Simulation summary

Al$_{2}$AsSb (space group P$\bar{4}$m2) | DFT (PBE) | cell volume V: 107.1 Å³ | number of formula units Z: 1 | volume per atom: 26.78 Å³
K2Cu (space group P6/mmm) | rMS-RPBEl | cell volume (Z = 1): 123.9 Å³
MnPtSe$_{4}$ (space group P2/m) | rev-vdW-DF2 | cell volume (6 atoms): 123.2 Å³
Bi$_{2}$InO$_{4}$F (space group C2/m) | SevenNet-l3i5 (machine-learned potential) | unit-cell volume (16 atoms): 231.6 Å³
AgCu2Br4 (space group P-42m) | r2SCAN meta-GGA | volume of the unit cell: 188.9 Å³ | number of formula units Z: 1 | volume per atom: 26.99 Å³
CsMnCl3 (space group R-3m) | MACE-MPA-0 (machine-learned potential) (remark: not the ground state) | cell volume (hexagonal axes, Z = 9): 1320 Å³ | volume per atom: 29.33 Å³
KNa$_{2}$Ag$_{3}$P$_{2}$ (space group R$\bar{3}$m) | r2SCAN meta-GGA | cell volume V (hexagonal axes): 554.9 Å³ | number of formula units Z: 3
Sr$_{4}$As$_{2}$O (space group I4/mmm) | r2SCAN meta-GGA | unit cell volume (14 atoms): 386.0 Å³
MnPtAs (space group F$\bar{4}$3m) | PET-OMat-S (machine-learned potential) | volume of the unit cell (Z = 4): 217.0 Å³
BiSnSe2Br (space group Pnma) | r2SCAN+rVV10 | unit cell volume: 615.2 Å³ | number of atoms in the cell: 20
NaLi$_{2}$Ag$_{3}$C$_{6}$ (space group R32) | r2SCAN+D3(BJ)-ATM+SOC | cell volume (hexagonal axes, 36 atoms): 630.7 Å³
PdNiIn$_{2}$ (space group Fm$\bar{3}$m) | MACE-MPA-0 (machine-learned potential) | unit cell volume: 268.9 Å³ | number of formula units Z: 4
TiTaO$_{4}$ (space group P$\bar{4}$m2) | PET-OMat-S (machine-learned potential) | unit cell volume (Z = 1): 62.42 Å³
SrLaNi2Sn4 (space group Amm2) | r2SCAN meta-GGA | volume of the unit cell (Z = 2): 382.7 Å³
Sn$_{6}$SiC (space group P3m1) | HSE06 hybrid DFT | volume of the conventional unit cell (Z = 1): 224.6 Å³
Ca$_{2}$Ir$_{2}$Si (space group Immm) | r2SCAN meta-GGA | unit cell volume: 198.1 Å³ | number of atoms in the cell: 10